Simulation summary

crystal	space group	case	method	result
CuBS2	P21	-	DFT-PBEsol	lowest zone-center optical phonon frequency (negative if imaginary) 97.83 1/cm; αV/3 (300 K) 13.27 ×10⁻⁶ K⁻¹; overall Grueneisen parameter (T = 300 K) 1.306; constant-pressure heat capacity at 300 K 80.28 J/(mol K); standard entropy at 298.15 K 91.96 J/(mol K)
MnCu14In	Amm2	-	DFT (r2SCAN)	energy above the convex hull 67 meV/atom; energy of cohesion 3.72 eV atom⁻¹; D(EF) 0.36 per eV per atom; unenhanced Sommerfeld coefficient γ 13.6 mJ/(mol K²); ρ_calc 8.93 g/cm^3
Ag7 Mg2	Cmcm	-	DFT (r2SCAN)	energy above the convex hull 14 meV/atom; energy of cohesion 2.71 eV atom⁻¹; D(EF) 0.25 per eV per atom; unenhanced Sommerfeld coefficient γ 5.22 mJ/(mol K²); ρ_calc 8.48 g/cm^3
As2 Si2 Zr5	Cmce	-	DFT (r2SCAN)	energy above the convex hull 0.0 meV/atom; energy of cohesion 5.97 eV atom⁻¹; D(EF) 0.31 per eV per atom; unenhanced Sommerfeld coefficient γ 6.66 mJ/(mol K²); ρ_calc 6.40 g/cm^3
Cs2KCuF6	Fm-3m	-	DFT (r2SCAN)	Cv (T = 50 K) 76 J/(mol K); Cv (T = 100 K) 140 J/(mol K); Cv (T = 200 K) 200 J/(mol K); Cv (T = 298 K) 223 J/(mol K); Cv (T = 600 K) 242 J/(mol K); Cv (T = 1000 K) 247 J/(mol K)
ZnPtF6	R-3	-	r²SCAN, harmonic	vibrational contribution to the entropy at 298 K using the r²SCAN functional 189.6 J/(mol K); frequency of the top phonon branch at Γ at the r2SCAN level, ignoring LO-TO splitting 619 1/cm; max. imag. phonon freq. (r2SCAN, listed as negative, 0 if none) 0 1/cm; minimum optical phonon frequency at q = 0 (r2SCAN, imaginary given as negative) 143 1/cm; mode-averaged phonon frequency ω_avg from the r2SCAN meta-GGA 299 1/cm; zero-point vibrational energy (ZPVE) from the r2SCAN meta-GGA 55.7 meV/atom
ScFe4P2	P42/mnm	-	PBEsol+DMFT	γ 37.373 mJ/(mol K²)
Ag1 Cl6 Cs2 Cu1	I4/mmm	-	PBEsol+DMFT	γ 4.94 mJ/(mol K²)
Ga1 Ge5 Mg1 Mn6	Cm	-	DFT (r2SCAN)	energy above the convex hull 64 meV/atom; energy of cohesion 3.47 eV atom⁻¹; D(EF) 0.33 per eV per atom; unenhanced Sommerfeld coefficient γ 10.3 mJ/(mol K²); ρ_calc 6.66 g/cm^3
C15 HfNi2	-	-	DFT (r2SCAN)	Cv (T = 50 K) 23.1 J/(mol K); Cv (T = 100 K) 47.4 J/(mol K); Cv (T = 200 K) 65.4 J/(mol K); Cv (T = 298 K) 70.2 J/(mol K); Cv (T = 600 K) 73.5 J/(mol K); Cv (T = 1000 K) 74.4 J/(mol K)
SrRh2B2	I4/mmm	-	DFT (r2SCAN)	energy above the convex hull 32 meV/atom; energy of cohesion 5.63 eV atom⁻¹; D(EF) 0.13 per eV per atom; unenhanced Sommerfeld coefficient γ 1.50 mJ/(mol K²); ρ_calc 6.53 g/cm^3
As16 Cd14 Mg2 Sn1 Sr7	P-3m1	element: Sn	a learned potential, harmonic, on a structure that the potential relaxed and DFT didn't	ω_upper/ω_lower of the lowest phonon gap (MLIP, 1 if none) 1.14; ZPE (MLIP) 23.6 meV/atom; MLIP vibrational entropy S_vib at 298 K 1616 J/(mol K); tin phonon band centre from a machine-learned interatomic potential 57 1/cm; rms displacement of Sn along one axis at 298 K from a machine-learned potential 0.178 Å